{"compound": "K2Co3V2O8(OH)2", "space_group": "C2/m, #12", "method": "r²SCAN+U", "elastic constant (C46) [GPa]": -5.0}